Calculated properties

Within r2SCAN+rVV10 shifted to the HSE06 gap, Rb2AuI5 (space group I4mm) is found to have a static refractive index n(0) of 3.22, an optical dielectric constant of 10.4, an optical birefringence (λ → ∞) of 1.815, a birefringence Δn at 589 nm of 1.297, an E_onset (direct absorption, α = 1/μm) of 0.92 eV and a calculated absorption onset relative to the band gap of 0.09 eV.
D022 TaPd3 (space group I4/mmm) was studied in DFT-r2SCAN, where its logarithmic moment ω_log of the Eliashberg spectral function at the r2SCAN level equals 15.3 meV and its λ⟨ω²⟩ equals 52 meV².